Simulation summary

## Y3Mg3Ir2Zn (P-62m)
r2SCAN results
d_NN(Mg–Zn): 2.73 angstrom
d_NN(Mg–Ir): 2.81 angstrom
d_NN(Y–Ir): 2.99 angstrom

## barium calcium manganese fluoride BaCaMnF7 (P21/c, no. 14)
r2SCAN+U results
energy above hull (E_hull): 35 meV atom⁻¹
density: 4.25 g/cc

## strontium bismuth telluride SrBi2Te4 (R-3m, no. 166)
HSE06 with spin-orbit coupling results
difference between the direct and fundamental band gaps (HSE06+SOC): 0.00 eV
HSE06 energy gap without minus with spin-orbit interaction: 1.03 eV

## COTe (R3m)
HSE06+D3 results
remark: without LO-TO splitting
top zone-centre optical mode: 2035 cm⁻¹

## ScMg3Pd4 intermetallic (P4/mmm, no. 123)
r2SCAN results
density of electronic states at ε_F: 0.34 per eV per atom

## calcium monophosphide (P-62m, no. 189), at 600 K
r2SCAN results
lattice thermal conductivity along the a axis: 4.1 W/(m K)
lattice thermal conductivity κ_l in the b direction: 4.1 W/(m K)
κ_L,c: 4.3 W/(m K)

## Ru2CoNi2Al3 intermetallic (R3m, no. 160), neutral antisite Ni on the Co sublattice, 32-atom cell, from the pure elements
r2SCAN results
defect formation energy: -0.05 eV

## Sn3Ge2CPb2 (R3m)
PBEsol results
density: 6.740 g/cc
avg. NN distance r_NN: 2.479 angstrom
unit-cell parameter a: 4.277 angstrom
cell parameter along the c axis: 43.28 angstrom
average distance between Ge and its 4 nearest neighbours: 2.585 angstrom
average distance between C and its 4 nearest neighbours: 2.394 angstrom

## calcium mercury arsenide CaHgAs (P63/mmc, no. 194)
RPA@r2SCAN results
remark: doubtful: it includes the strain energy of another functional's geometry
formation enthalpy: -0.52 eV/atom

## CrIn4 intermetallic (Im-3m, no. 229), u: 6.2, j: 0.76, double counting: fixed, bands: pbesol, kelvin: 600
PBEsol+DMFT at 600 K with U = 6.2 eV, J = 0.76 eV and a fixed double counting results
percentage of magnetic-ion-derived states at the poorer edge of the DMFT gap E_g, reported as 0 if E_g is zero or set by a wide band: 0.00 %

## VPd intermetallic (Pmma, no. 51), +0.75% uniaxial strain along [100]
MACE-MPA-0 (machine-learned potential) results
remark: without LO-TO splitting
top zone-centre optical mode: 192 cm⁻¹

## hafnium tin platinum selenide HfSnPt2Se8 (C2/m, no. 12)
rev-vdW-DF2 results
formation enthalpy: -0.58 eV/atom

## Ge2LaO8Ta (I-4, no. 82)
PBEsol results
formation enthalpy: -2.39 eV/atom

## anti-CdCl2-type Cs2O (R-3m), O vacancy
r2SCAN+rVV10 with HSE06 band edges results
remark: further charges may be stable
(+2/+1) double donor level above the valence band: 1.21 eV
(+2/+1) double donor level below the conduction band: 1.06 eV

## TaNi2Pd intermetallic (Pmmn, no. 59)
PBEsol results
calculated E_g: 0.00 eV

## Ag2Br6GeSn (R3, no. 146)
r2SCAN+rVV10 results
energy above hull (E_hull): 37 meV atom⁻¹
atomisation energy per atom: 2.83 eV/atom
density: 4.86 g/cc
ΔH_f (incl. SOC): -0.549 eV/atom

## YHfCo2 intermetallic (P4/mmm, no. 123)
r2SCAN + spin-orbit coupling results
Y orbital moment for magnetization along the c axis: -0.003 μB
Co orbital moment for magnetization along the c axis: 0.051 μB
Co orbital moment for magnetization along the a axis: 0.053 μB

## Y2InSn2 intermetallic (P4/mbm, no. 127), 119Sn Mössbauer spectrum
r2SCAN results
chemical isomer shift of tin relative to SnO2 or CaSnO3: 1.95 mm/s
QS(Sn): 1.45 mm/s
Sn-site V_zz: -17.4 ×10²¹ V/m²
Sn quadrupolar asymmetry parameter η_Q: 0.12

## mercury zinc sulfide HgZnS2 (Pna21, no. 33), +1% biaxial strain in the (001) plane
HSE06 results
calculated E_g: 1.70 eV

## cinnabar-type mercury selenide, substitutional F impurity at the Se site
r2SCAN+rVV10 with HSE06 band edges results
(+1/-1) transition level above the valence band: 0.94 eV
(+1/-1) transition level below the conduction band: 0.48 eV

## Ga2Al3PAs4 (Imm2)
GFN1-xTB (tight binding) results
cell volume per atom: 22.3 Å^3/atom

## silver copper scandium fluoride AgCuScF6 (C2/c, no. 15), at 300 K
r2SCAN results
lattice thermal conductivity along the a axis: 1.2 W/(m K)
lattice thermal conductivity κ_l in the b direction: 1.2 W/(m K)
κ_L,c: 0.71 W/(m K)

## Ag2GeSe4Zn (Pmn21, no. 31)
GW (G0W0@r2SCAN) results
calculated E_g: 0.92 eV

## weberite F7InNa2Ni
r2SCAN+U results
one-dimensional rms displacement of Na atoms at 298 K: 0.139 angstrom
one-dimensional rms displacement of Ni atoms at 298 K: 0.079 angstrom
one-dimensional rms displacement of In atoms at 298 K: 0.081 angstrom
one-dimensional rms displacement of F atoms at 298 K: 0.119 angstrom

## Na4TeO5 (I4), +1% biaxial strain in the (110) plane
LDA results
calculated E_g: 1.71 eV

## yttrium cobalt sulfide Y6CoS5 (C2/m, no. 12)
r2SCAN results
J_s: 0.045 T
degree of spin polarisation at the Fermi energy: -100 %

## Na3PuSb2Te6 (C2/m, no. 12)
r2SCAN+rVV10 results
energy above hull (E_hull): 5 meV atom⁻¹
atomisation energy per atom: 3.11 eV/atom
density: 5.78 g/cc
ΔH_f (incl. SOC): -0.788 eV/atom

## cubic LuMg(100) deposited on orthorhombic NiSi(001)
r2SCAN+rVV10 results
work of separation: 3.77 J m⁻²
minimum distance across the interface d_min: 2.57 angstrom
ΔΦ (LuMg relative to NiSi): -1.54 eV

## potassium protactinium iridium oxide K2PaIr3O12 (C2, no. 5)
r2SCAN results
mean Bader atomic volume of potassium: 23.7 Å^3
mean Bader atomic volume of protactinium: 15.8 Å^3
mean Bader atomic volume of iridium: 10.7 Å^3
mean Bader atomic volume of oxygen: 15.0 Å^3

## rhombohedral YOF(0001) deposited on trigonal ZrSe2(0001)
r2SCAN+rVV10 results
work of separation: 0.345 J m⁻²
minimum distance across the interface d_min: 3.28 angstrom
interfacial dipole energy: 0.333 eV

## YbPuSi2O7 (C2)
r2SCAN+U results
formation enthalpy: -3.40 eV/atom

## Sr2AuGaP (P21/m)
r2SCAN+rVV10 results
Au 5d orbital occupancy per atom: 9.7
gold 5d band centre (filled states only, Fermi level at zero): -5.15 eV
Ga 4s orbital occupancy per atom: 1.4
gallium 4s band centre (filled states only, Fermi level at zero): -6.72 eV
Ga 4p orbital occupancy per atom: 2.6
P 3p orbital occupancy per atom: 4.6